First-principles data

| crystal | symmetry | method | splitting of the top two valence bands [eV] |
|---|---|---|---|
| C<sub>17</sub>H<sub>12</sub>F<sub>12</sub>N<sub>12</sub> | I-4 | r2SCAN+rVV10 | 0.00 |
| C<sub>6</sub>H<sub>4</sub>N<sub>10</sub>S<sub>2</sub>Zn | C2/c | r2SCAN+rVV10 | 0.00 |
| alpha-As<sub>2</sub>BaZn<sub>2</sub> | - | r2SCAN meta-GGA | 0.05 |
| F<sub>6</sub>GeLiSb | P3 | r2SCAN+rVV10 | 0.99 |
| beta-dirubidium carbonate | - | r2SCAN meta-GGA | 0.00 |
| Ag<sub>3</sub>RbTe<sub>2</sub> | C2/m | r2SCAN+rVV10 | 0.12 |
| Al<sub>3</sub>Ge<sub>2</sub>O<sub>14</sub>SbSr<sub>3</sub> | P321 | r2SCAN meta-GGA | 0.00 |
| Cl<sub>5</sub>LiNaY | C2/c | r2SCAN+rVV10 | 0.00 |
| C<sub>3</sub>H<sub>10</sub>Cl<sub>2</sub>N<sub>2</sub> | P2<sub>1</sub>/c | r2SCAN+rVV10 | 0.00 |
| In<sub>2</sub>MgS<sub>2</sub>Se<sub>2</sub> | R-3m | r2SCAN+rVV10 | 0.00 |
| IrO<sub>4</sub>Rb | C2/c | r2SCAN meta-GGA | 0.00 |
| AgNbS<sub>4</sub>Tl<sub>2</sub> | Fddd | r2SCAN+rVV10 | 0.00 |
| Ba<sub>2</sub>O<sub>7</sub>Si<sub>2</sub>Zn | C2/c | r2SCAN meta-GGA | 0.04 |
| Zr2OsPtSb2 | I-42d | r2SCAN meta-GGA | 0.00 |
| GaGeI<sub>3</sub> | Cmcm | r2SCAN+rVV10 | 0.26 |
| Cd<sub>2</sub>F<sub>8</sub>PbZn | P2/m | r2SCAN meta-GGA | 0.71 |